With r2SCAN+rVV10, we obtain for Sr5Sn2P6 (space group Pbam) an atomic volume of 26.8 Å³ per atom. Calculations on orthorhombic Cs2CoCrS4 (space group #70) with r2SCAN+rVV10 yield a principal component of the electric field gradient at the sulfur site of -4.32 ×10²¹ V/m², an asymmetry parameter of the electric field gradient at S of 0.26, a magnitude of the S quadrupole coupling constant of 7.25 MHz and a maximum sulfur nuclear quadrupole resonance (NQR) frequency of 3.67 MHz. Calculations on Tc2Al (space group I4/mmm) with DFT (r2SCAN) yield a shear modulus of 133 GPa and a modulus of elasticity of 338 GPa. With HSE06+D3, we obtain for monoclinic HgSnS3 (space group #11) a calculated direct band gap of 1.34 eV, a calculated electronic band gap E_g with SOC included of 1.35 eV, a calculated density of 6.07 g/cm³ and an E_hull (compound itself excluded from the hull) of 37 meV per atom. With HSE06 + spin-orbit coupling, we obtain for electron carriers in monoclinic distrontium diborate (Sr2B2O5) (space group #14) a S (600 K, doping 1e+18 cm⁻³) of -495 μV/K, a S (600 K, doping 1e+19 cm⁻³) of -299 μV/K and a S (600 K, doping 1e+20 cm⁻³) of -126 μV/K. Calculations on monoclinic Mg2CuGa (space group #11) with DFT (r2SCAN) yield an unscreened plasma energy of the conduction electrons of 6.38 eV, a minimum principal-axis bare plasma energy ħω_p,min of 5.42 eV, a lowest bulk plasmon energy of 12.99 eV, a −Re(ε)/Im(ε) at a wavelength of 633 nm of 0.46, an opaque-surface solar absorptance α_sol of 27 % and a visible light transmittance of a 10 nm film of 16 %. Calculations on NaBa4Ru3O12 (space group P63mc) with DFT (r2SCAN) yield a d ln M/d ln V of 0.45 and a K of 102 GPa. With r2SCAN with HSE06 band edges, we obtain for a fluorine vacancy (V_F) in cubic BaTaF7 (space group #205) (site 24d at 0.1 0.13 0.77) a transition level ε(+/0) measured from the VBM of 6.63 eV and a transition level ε(+/0) measured down from the CBM of 1.43 eV. With r2SCAN+rVV10 with HSE06 band edges, we obtain for the single-layer WSi2N4/Pb(100) interface (remark: this method failed a lab check: a barrier's change between two contacts, against spectra) a barrier height Φ_Bn of 0.755 eV and a barrier height Φ_Bp of 1.94 eV. Calculations on hexagonal SrIr2Al9 (space group #191) with DFT (r2SCAN) yield an interband imaginary permittivity ε″ at 3 eV of 21 and an interband imaginary permittivity ε″ at 5 eV of 6.6. With DFT (r2SCAN), we obtain for Sc6Pd5Ga (space group Cmmm) a principal component of the electric field gradient at the gallium site of -1.24 ×10²¹ V/m², an asymmetry parameter of the electric field gradient at Ga of 0.27, a magnitude of the Ga quadrupole coupling constant of 5.14 MHz and a maximum gallium nuclear quadrupole resonance (NQR) frequency of 2.60 MHz. Calculations on antisite tungsten on the strontium sublattice (W_Sr) in monoclinic Ba2SrWO6 (space group #12) with r2SCAN with HSE06 band edges (remark: further charges may be stable) yield a zero-phonon line for electron capture in charge state +5 of 3.44 eV, a reorganisation energy λ for electron capture by a centre of charge +5 of 0.37 eV, an average phonon energy for electron capture in charge state +5 of 58 meV, a Huang–Rhys factor (lower bound) for electron capture in the +5 charge state of 6.4 and a peak emission energy E_em for electron capture at charge +5 (if radiative) of 3.06 eV.